Simulation summary

We ran r2SCAN+rVV10 on SiTe2(0001) on a CaCO3(0001) substrate (remark: this method failed a lab check: work of separation) and found that its work of separation (WoS) is 0.212 J/m².